DFT results

Q: What does PBEsol give for BaCdC4 [Fmmm]?
A: The magnetic moment is 0.00 μB/atom.